With PBEsol, we obtain for Ga2AlSb3 in C2221 a volume of the unit cell of 690.0 Å³, a number of atoms in the cell of 24 and a volume per atom of 28.75 Å³.

With PBEsol, we obtain for Ga1 La2 Y1 in P4/mmm a unit cell volume (4 atoms) of 108.8 Å³.

Calculations on H7 N3 O3 Sn1 in P2_1/c with rVV10 yield a cell volume V of 605.4 Å³ and a number of formula units Z of 4.

With r2SCAN, we obtain for Co4 Nb8 Sb3 Sn1 in Cm a unit cell volume of 562.3 Å³ and a number of formula units Z of 2.

With PBE, we obtain for La1 Mn2 Si2 in I4/mmm a unit cell volume of 171.4 Å³, a number of atoms in the cell of 10 and a volume per atom of 17.14 Å³.

Calculations on C2 I1 N1 O1 in P-1 with r²SCAN+D3(BJ) yield a unit cell volume of 206.3 Å³, a number of atoms in the cell of 10 and a volume per atom of 20.63 Å³.

With r2SCAN, we obtain for Li2Ba4Cd3As6 in Cmcm a cell volume V (60 atoms) of 1629 Å³ and a volume per atom of 27.15 Å³.

With TPSS, we obtain for Cs1 I3 Sr1 in Pm-3m a unit cell volume of 274.0 Å³ and a number of formula units Z of 1.

Calculations on rhombohedral LaAlO3 in R-3c with r2SCAN yield a cell volume (hexagonal axes, 30 atoms) of 327.3 Å³.

Calculations on Bi2 K3 Na3 in P-6m2 with r2SCAN yield a cell volume of 305.9 Å³ and a number of formula units Z of 1.

With PBEsol, we obtain for Cr1 Mn3 Zn4 in P4/mmm (remark: not the ground state) a unit-cell volume of 103.6 Å³ and a number of atoms in the cell of 8.

Calculations on In1 S5 Sc1 Te1 in P1 with PBEsol yield a cell volume V (Z = 1) of 218.6 Å³ and a volume per atom of 27.33 Å³.

With r2SCAN, we obtain for Co2 Cu1 Ni1 in R-3m a volume of the unit cell (hexagonal axes, 24 atoms) of 260.4 Å³.

With PET-OMat-S (machine-learned potential), we obtain for Pt2 S2 Se1 Sn1 in C2/m a conventional cell volume of 512.5 Å³ and a number of atoms in the cell of 24.

With r²SCAN+U, we obtain for RbK6Mo3O13 in P-1 a unit-cell volume (46 atoms) of 884.6 Å³ and a volume per atom of 19.23 Å³.

With PBEsol, we obtain for Co1 Pt3 in I4/mmm a cell volume V (Z = 2) of 112.6 Å³.